Computed values

Calculations on tetragonal Fe2B (at a pressure of 8 GPa) with r2SCAN meta-GGA yield a wavenumber of the lowest-lying optical phonon at the Brillouin zone centre (negative if imaginary) of -119.3 cm⁻¹.
With r2SCAN+D3(BJ), we obtain for SnMgBr6 in R-3, no. 148 ((0001) in-plane biaxial strain of +3%) a wavenumber of the lowest-lying optical phonon at the Brillouin zone centre (negative if imaginary) of 54.95 cm⁻¹, a mean high-frequency relative permittivity of 4.423 and an isotropically averaged refractive index n(λ → ∞) of 2.103.